Fe4TiZn40Zr in F-43m, No. 216
functional: GGA-PBEsol
unit cell volume (184 atoms): 2533 Å³

KGaH in R-3m
functional: WC
unit cell volume (hexagonal axes): 383.7 Å³
number of formula units Z: 6
volume per atom: 21.32 Å³

Nb2O8ScTb in P2, No. 3
functional: GGA-PBEsol
unit cell volume: 139.1 Å³
number of formula units Z: 1
volume per atom: 11.59 Å³

LiTaO3 in Pnma
functional: r²SCAN
unit cell volume: 202.7 Å³
number of formula units Z: 4

CsCu3S2 in P-3m1
functional: HSEsol
unit cell volume: 162.7 Å³
number of formula units Z: 1
volume per atom: 27.11 Å³

Al2C2Cr3Ti in P3m1, No. 156
functional: PET-OMat-S (machine-learned potential)
unit cell volume (8 atoms): 94.24 Å³
volume per atom: 11.78 Å³

Co2Sc3Si2 in Pbcm, No. 57
functional: r²SCAN
unit cell volume (Z = 4): 449.7 Å³

C15 Mo2Zr in Fd-3m, No. 227
functional: PBE+D3
unit cell volume: 427.9 Å³
number of atoms in the cell: 24

NNb2 in R-3m, No. 166
functional: r²SCAN
unit cell volume (hexagonal axes): 122.4 Å³
number of formula units Z: 3
volume per atom: 13.60 Å³

Bi3S4 in C2/m, No. 12
functional: r2SCAN+rVV10
unit cell volume: 387.5 Å³
number of atoms in the cell: 14

Tl2BaCaCl6 in P21/c
functional: r2SCAN+rVV10
unit cell volume: 622.4 Å³
number of formula units Z: 2
volume per atom: 31.12 Å³

Cs2S in Fm-3m, No. 225
functional: MS0
unit cell volume: 548.2 Å³
number of formula units Z: 4